Computed values

Crystal  Space group  Method  Computed E_gap [eV]
LiBeAlO₃  R3m  r²SCAN  7.8